## orthorhombic SnRhZnS₄ (space group Imma)
HSE06 results
calculated band gap: 0.00 eV

## CaOsO3 (space group Pnma)
r²SCAN results
mean Bader basin volume (Ca): 11.0 Å³
mean Bader basin volume (Os): 11.8 Å³
mean Bader basin volume (O): 11.6 Å³

## orthorhombic SnReMo₂S₈ (space group Pmm2), Pmm2 atomic arrangement with 57% mixed pairs
LDA results
calculated band gap: 0.00 eV

## trigonal FeTlF₆ (space group P3̄1c)
r2SCAN+U results
mean electron mass: 0.79 m_e

## triclinic C₂₀H₂₂Br₂N₂O₂ (space group P1̄)
r2SCAN+rVV10 results
elastic constant (C24): -3.3 GPa
elastic constant (C25): 1.8 GPa
elastic constant (C26): -3.9 GPa
elastic constant (C34): -1.4 GPa
elastic constant (C35): 2.4 GPa
elastic constant (C36): -2.4 GPa

## rhombohedral Rh₄Sc₃Ca (space group R3̄m)
r²SCAN results
field gradient Vzz (Ca): 0.18 ×10²¹ V/m²
field gradient's asymmetry (Ca): 0.00
quadrupole coupling size (Ca): 0.174 MHz
highest NQR line (Ca): 0.037 MHz

## AcCuMgSe3 (space group P21/m)
r²SCAN results
energy above hull: 16 meV/atom
cohesive energy: 4.30 eV/atom
density: 6.32 g/cm³
formation energy with spin-orbit coupling: -1.507 eV/atom

## trigonal PaGeMoO₆ (space group P3̄1c)
r2SCAN+U shifted to the HSE06 gap results
refractive index at 589 nm (across c): 2.29
refractive index at 589 nm (along c): 2.15

## monoclinic ScK₂SbTe₃S (space group Pm), uniaxial strain ε = +2.4% along [001]
r²SCAN results
longest distance from Sb to its first shell of neighbours: 3.207 Å
mean transverse strain: -0.549 %

## monoclinic Ba₂SrB₂O₆ (space group C2/m)
r²SCAN results
bulk modulus: 81 GPa

## orthorhombic Ba₄B₂ON₄ (space group Cmce)
r²SCAN results
nearest neighbours (B–N): 1.34 Å
nearest neighbours (Ba–O): 2.65 Å

## tetragonal IrNi₃Sc₂Si₄ (space group P4̄m2)
r²SCAN results
unscreened plasma energy of free electrons: 4.50 eV
least unscreened plasma energy over polarisations: 4.09 eV
lowest plasmon: 19.63 eV
sunlight absorbed by an opaque piece: 46 %
daylight through a 10 nm film: 28 %
width of hyperbolic range: 0.00 eV

## Hg2GeSe (space group Pmn21)
r2SCAN+rVV10 results
mean Bader basin volume (Hg): 26.3 Å³
mean Bader basin volume (Ge): 19.2 Å³
mean Bader basin volume (Se): 27.8 Å³

## rhombohedral BaRb₂Si₂Te₂O₁₂ (space group R3̄)
r2SCAN+rVV10 results
net moment: 0.00 μB/atom

## hexagonal Bi₂PtZr₃Hf₃ (space group P6̄2m)
r²SCAN results
colour CIELAB (L*): 78
colour CIELAB (a*): -2
colour CIELAB (b*): 7
colour CIELAB (C*): 7

## orthorhombic IrRhCr₂ (space group Pmmm)
r²SCAN results
states at Fermi level with spin-orbit coupling: 1.16 per eV per atom
cohesive energy with spin-orbit coupling: 4.85 eV/atom